DFT results

Br4Cu2Zn (space group I-42m, tetragonal) was studied in GGA-PBEsol, where its c13 equals 20.36 GPa, its c33 equals 33.98 GPa, its c44 equals 16.76 GPa, its VRH Poisson's ratio equals 0.297, its polycrystalline longitudinal sound velocity equals 2.798 km s⁻¹ and its transverse sound velocity vt of the polycrystalline aggregate equals 1.502 km s⁻¹. Within rVV10, Mo3S5Se (space group R3, rhombohedral) is found to have a c13 of 27.71 GPa, a c33 of 41.62 GPa, a c44 of 13.32 GPa and a VRH Poisson's ratio of 0.247. RbPb2F5 (space group I4/mmm) was studied in r²SCAN+rVV10, where its c13 equals 12.34 GPa, its c33 equals 43.74 GPa, its c44 equals 14.74 GPa, its VRH Poisson's ratio equals 0.269, its polycrystalline longitudinal sound velocity equals 3.064 km s⁻¹ and its transverse sound velocity vt of the polycrystalline aggregate equals 1.723 km s⁻¹. Within GGA-PBEsol, ordered ZnSe0.375Te0.625 (space group P3m1, trigonal) is found to have a c13 of 30.81 GPa, a c33 of 107.2 GPa, a c44 of 20.41 GPa, a VRH Poisson's ratio of 0.302, a polycrystalline longitudinal sound velocity of 3.937 km s⁻¹ and a transverse sound velocity vt of the polycrystalline aggregate of 2.096 km s⁻¹.